Task: estimate the PBE result for LiFe3As2 (space group P4mm).
Answer: magnetic moment 0.00 μB/formula unit

Q: What does r²SCAN+U give for SrUMoO6 (space group C2/c)?
A: The magnetic moment is 0.00 μB/formula unit.

Q: What does PBEsol give for CaBC7 (space group P-6m2)?
A: The magnetic moment is 0.00 μB/formula unit.

Task: estimate the r²SCAN+D4 result for scandium oxyiodide (space group P2_1/c).
Answer: magnetic moment 0.00 μB/formula unit